- Rb2LiLuF6 in P63mc: HSE06 volume of the conventional unit cell (Z = 2) 332.4 Å³, volume per atom 16.62 Å³
- Ta8Nb2Hg4C5 in No. 164: r2SCAN volume of the conventional unit cell (Z = 1) 301.9 Å³
- NiAuSn in No. 139: MACE-MPA-0 (machine-learned potential) volume of the conventional unit cell 213.6 Å³, number of formula units Z 4
- V3SnC2 in No. 194: PET-MAD-S 1.6 (machine-learned potential) volume of the conventional unit cell 141.5 Å³, number of formula units Z 2
- Cs2NaTlBr6 in Fm-3m: r2SCAN+rVV10 volume of the conventional unit cell 1389 Å³, number of atoms in the cell 40
- Cr6Fe16Si7 in Fm-3m: PBE volume of the conventional unit cell (116 atoms) 1354 Å³
- Ta2Pd4Ag3 in No. 12: PBEsol volume of the conventional unit cell 279.7 Å³, number of atoms in the cell 18
- InNiSb in Pna21: PBE volume of the conventional unit cell 511.4 Å³, number of formula units Z 8, volume per atom 21.31 Å³
- La4TeSe3Cl4 in No. 42: rVV10 volume of the conventional unit cell (Z = 4) 1563 Å³, volume per atom 32.56 Å³
- CuAg3In in No. 2: r2SCAN volume of the conventional unit cell (Z = 2) 170.4 Å³, volume per atom 17.04 Å³
- Ti4Ge3Sb5 in No. 111: r2SCAN volume of the conventional unit cell 235.2 Å³, number of formula units Z 1, volume per atom 19.60 Å³
- MgAl7 in No. 225: r2SCAN volume of the conventional unit cell 530.6 Å³, number of atoms in the cell 32